Simulation summary

- La3AcCu2O8 in P4mm: r²SCAN+U n(Ac 6d) per atom summed over filled states 1.2, occupied Ac 6d band center relative to the valence band maximum -2.02 eV, n(Ac 5f) per atom summed over filled states 0.5, occupied Ac 5f band center relative to the valence band maximum -1.41 eV, n(O 2p) per atom summed over filled states 4.8, occupied O 2p band center relative to the valence band maximum -1.58 eV
- CsPaSe2 in P2_1/m: r²SCAN+rVV10 net magnetic moment μ 0.5 μB/atom
- Y4InSnC2 in P-6m2: r2SCAN unscreened free-carrier plasma energy ħω_p 3.93 eV, minimum unscreened plasma energy over polarizations 0.26 eV, lowest plasmon excitation energy 6.11 eV, solar energy absorption of an opaque layer 50 %, VLT (10 nm film) 42 %, hyperbolic spectral bandwidth Δ(ħω) 0.46 eV
- Ca4AsPO in I4mm: r2SCAN refractive index for light polarized perpendicular to the c axis 2.618, n (E ∥ c) 2.530
- amorphous Al2O3-Na2O (35 mol% Na2O, balance Al2O3): r²SCAN+rVV10 (remark: a learned potential made the glass) Cahill minimum lattice thermal conductivity at 300 K 1.2 W/(m·K), Cahill-Pohl lower limit to the thermal conductivity at high T 1.4 W/(m·K), longitudinal sound velocity vl 6.37 km s⁻¹, shear wave speed 3.60 km s⁻¹
- Ba3MgGe2O8 in P-3m1: r2SCAN mean Bader effective charge QB of Ba 1.60 e, mean Bader effective charge QB of Mg 1.78 e, mean Bader effective charge QB of Ge 2.38 e, mean Bader effective charge QB of O -1.42 e
- IrIn2(010) slab in Fddd, terminated by a half-occupied layer of Ir2In2, with In beneath: r2SCAN mean of the two principal surface stresses (tension positive) 1.7 N/m
- CaMn4Ga8 in I4/mmm: r2SCAN electronic DOS at the Fermi energy 0.42 per eV per atom